r2SCAN+rVV10 run on B2 PdBe finished: conventional cell volume (2 atoms) = 22.06 Å³
r2SCAN+rVV10 run on orthorhombic Tl2HgS2 (space group Pbam) finished: volume of the conventional unit cell = 273.6 Å³, number of formula units Z = 2, volume per atom = 27.36 Å³
GGA-PBEsol run on monoclinic SrMg5Te6 (space group C2/m) finished: unit-cell volume (Z = 2) = 659.0 Å³
PET-MAD-S 1.6 (machine-learned potential) run on hexagonal Mg4Pd2GaAl (space group P-62m) finished: unit-cell volume = 428.4 Å³, number of formula units Z = 3
RPBE run on B2 LiMg (space group Pm-3m) finished: unit-cell volume (Z = 1) = 41.94 Å³, volume per atom = 20.97 Å³
PET-OMAD-S (machine-learned potential) run on InSc3AlN5 (space group Cm) finished: conventional cell volume = 217.8 Å³, number of formula units Z = 2
MACE-MPA-0 (machine-learned potential) run on monoclinic Co5Cu (space group Cm) finished: volume of the unit cell = 132.9 Å³, number of atoms in the cell = 12, volume per atom = 11.07 Å³
PW91 run on CuPt-ordered In2PAs finished: cell volume V (hexagonal axes) = 340.7 Å³, number of atoms in the cell = 12
r²SCAN run on monoclinic KCrAs2Se7 (space group C2) finished: unit cell volume (Z = 2) = 656.7 Å³
SevenNet-0 (machine-learned potential) run on ZrVCN (space group Pmma) finished: conventional cell volume (8 atoms) = 86.43 Å³
r²SCAN run on cubic SnF3 (space group Fm-3m) finished: cell volume (Z = 8) = 659.0 Å³
HSE06+D3 run on Sb4TeSe3Br4 (space group P3m1) finished: volume of the unit cell (Z = 1) = 375.9 Å³
HSE run on monoclinic Gd7Cu16TaO32 (space group C2) finished: unit cell volume = 1230 Å³, number of atoms in the cell = 112, volume per atom = 10.98 Å³
r²SCAN run on hexagonal Hf3TiO4 (space group P-6m2) finished: volume of the conventional unit cell = 91.52 Å³, number of atoms in the cell = 8
r²SCAN run on rhombohedral La2Co2Ga (space group R-3m) finished: unit-cell volume (hexagonal axes) = 383.7 Å³, number of atoms in the cell = 15
r²SCAN run on trigonal Mo6Cd7C4O4 (space group P-3m1) finished: cell volume V = 305.6 Å³, number of atoms in the cell = 21